Computed values

- Mg2Er (space group #227): DFT-HSE06 (remark: doubtful) unit-cell volume (24 atoms) 617.6 Å³, volume per atom 25.74 Å³
- Co2Ir (space group #12): DFT-r2SCAN unit cell volume 148.1 Å³, number of atoms in the cell 12, volume per atom 12.34 Å³
- ordered PbGe0.5Si2.5 (space group #35): DFT-PBE unit cell volume (16 atoms) 406.4 Å³
- AlPdGa (space group #187): DFT-r2SCAN volume of the conventional unit cell 45.88 Å³, number of atoms in the cell 3, volume per atom 15.29 Å³
- Sr2GaSn6 (space group #38): DFT-r2SCAN unit-cell volume 534.8 Å³, number of atoms in the cell 18
- Bi2Sb2Se3TeS2 (space group #6): PBE+D3(BJ) unit cell volume 545.1 Å³, number of formula units Z 2
- SrCdSn2O6 (space group #2): DFT-HSE06 conventional cell volume (Z = 2) 276.8 Å³
- Sc(HF2)F2 (space group #146): DFT-r2SCAN conventional cell volume (hexagonal axes, 54 atoms) 958.5 Å³, volume per atom 17.75 Å³
- TaNi7 (space group I4/mmm): DFT-r2SCAN cell volume (16 atoms) 180.5 Å³, volume per atom 11.28 Å³
- BaZn2O3 (space group #71): DFT-HSE06 unit-cell volume (12 atoms) 159.7 Å³, volume per atom 13.31 Å³
- HfSb2S5 (space group C2/m): r2SCAN+rVV10 cell volume V (32 atoms) 757.4 Å³
- Hg2SiSe3S (space group #1): DFT-PBEsol unit cell volume 173.5 Å³, number of atoms in the cell 7
- Au2Ga2Se3Te (space group R3m): r2SCAN+D3(BJ) volume of the unit cell (hexagonal axes, 24 atoms) 640.0 Å³
- Li2O (space group #136): HISS cell volume V (Z = 2) 55.22 Å³
- ordered Hg0.4Zn0.6Se0.6S0.2Te0.2 (space group #6): DFT-PBEsol volume of the conventional unit cell (20 atoms) 508.1 Å³
- ScN (space group #194): DFT-PBE unit cell volume 47.39 Å³, number of formula units Z 2
- CsTlTi4V6O24 (space group P21): r2SCAN+U cell volume (Z = 2) 1119 Å³, volume per atom 15.54 Å³
- Ag3CuNi2Sn2 (space group #115): DFT-PBEsol volume of the unit cell 123.1 Å³, number of formula units Z 1
- Pb3Zr2TiO9 (space group #6): MACE-MPA-0+D3(BJ) (machine-learned potential) cell volume V (Z = 1) 214.6 Å³
- Sr2MgZn2 (space group #71): DFT-r2SCAN cell volume (10 atoms) 288.8 Å³, volume per atom 28.88 Å³
- Sc3Hf4Zr4 (space group #71): DFT-r2SCAN conventional cell volume (22 atoms) 510.9 Å³, volume per atom 23.22 Å³
- CuTe (space group #136): DFT-PBEsol cell volume 195.5 Å³, number of formula units Z 4, volume per atom 24.43 Å³
- La2MoWN6 (space group #146): DFT-r2SCAN unit cell volume (hexagonal axes) 391.7 Å³, number of formula units Z 3
- NbPt4Se10 (space group #12): r2SCAN+rVV10 cell volume 666.9 Å³, number of formula units Z 2
- TaCrMoC3 (space group #156): DFT-PBE cell volume V 60.89 Å³, number of atoms in the cell 6
- V3GeN (space group #63): PET-OMat-S (machine-learned potential) unit cell volume 239.6 Å³, number of atoms in the cell 20, volume per atom 11.98 Å³
- ordered LaZr0.5Ti0.5Ge (space group #71): DFT-r2SCAN volume of the unit cell 292.7 Å³, number of atoms in the cell 12
- Fe2Co4AgSi (space group #166): DFT-PBEsol cell volume V (hexagonal axes) 271.2 Å³, number of atoms in the cell 24, volume per atom 11.30 Å³
- Cd3Zn2STe4 (space group #160): DFT-r2SCAN unit-cell volume (hexagonal axes) 913.4 Å³, number of formula units Z 3
- Ba2LaN2Br (space group #164): r2SCAN+rVV10 unit cell volume (Z = 1) 147.3 Å³
- FeCoSnSi3 (space group #5): PET-OMat-S (machine-learned potential) unit cell volume 165.4 Å³, number of atoms in the cell 12, volume per atom 13.78 Å³
- ordered In0.5Ga0.5Bi (space group #156): DFT-PBEsol unit cell volume (4 atoms) 139.2 Å³